First-principles data

Sn4Au3Rh in No. 10 / r²SCAN+rVV10 / magnetic moment 0.00 μB per formula unit
NbSc2MgN4 in No. 65 / DFT (r2SCAN) / magnetic moment 0.00 μB per formula unit
ZrHf3N in No. 8 / DFT (LDA) / magnetic moment 0.00 μB per formula unit
Hf2(BO4)(PO4) in I-4 / DFT (r2SCAN) / magnetic moment 0.00 μB per formula unit
Al2In4Au2Pt in No. 164 / DFT (r2SCAN) / magnetic moment 0.00 μB per formula unit
Ca2FeO3I in P4/nmm / r²SCAN+U+rVV10 / magnetic moment 0.00 μB per formula unit
Nb3Co2Ga3 in P-62m / PBEsol+SOC (remark: another spin order may be lower) / magnetic moment 1.66 μB per formula unit
LiRh3O6 in Cm / DFT (r2SCAN) (remark: the magnetic order is undecided) / magnetic moment 0.00 μB per formula unit
MnBi2O6 in No. 136 / r²SCAN+U / magnetic moment 0.00 μB per formula unit
Be2CuSc in No. 63 / DFT (r2SCAN) / magnetic moment 0.00 μB per formula unit
Cu2NiRu in No. 8 / DFT (r2SCAN) (remark: another spin order may be lower) / magnetic moment 1.13 μB per formula unit
AlLi3S3 in No. 12 / r²SCAN+rVV10 / magnetic moment 0.00 μB per formula unit
BeRu in No. 221 / DFT (r2SCAN) / magnetic moment 0.00 μB per formula unit
Cs20P6SI14 in No. 147 / DFT (r2SCAN) / magnetic moment 0.00 μB per formula unit
Al2CoTa3C in No. 227 / DFT (r2SCAN) / magnetic moment 0.00 μB per formula unit
FeSrSi2O6 in No. 20 / r²SCAN+U / magnetic moment 0.00 μB per formula unit
TlRh6Sb4 in No. 187 / DFT (r2SCAN) / magnetic moment 0.00 μB per formula unit
LiMnBr3 in R3c / r²SCAN+U+rVV10 / magnetic moment 0.00 μB per formula unit
SnLi4S3 in No. 59 / DFT (r2SCAN) / magnetic moment 0.00 μB per formula unit
InMn3C in No. 221 / DFT-PBEsol (remark: other calculations of this phase find no net moment) / magnetic moment 4.29 μB per formula unit
Ba2As2Se5 in No. 4 / DFT (r2SCAN) / magnetic moment 0.00 μB per formula unit
Pt2CoSc3 in No. 123 / LDA (VWN) / magnetic moment 0.27 μB per formula unit
lithium metatitanate (Li2TiO3) in No. 12 / hybrid DFT (HSE06) / magnetic moment 0.00 μB per formula unit
HoZn in Pm-3m / DFT (r2SCAN) (remark: 4f moments left out) / magnetic moment 0.00 μB per formula unit